At the r2SCAN+U level, laihunite (Fe₃Si₂O₈) shows a me* at 13° from a of 10 m0 and an electron mass 13° off the ab-plane normal of 32 m0.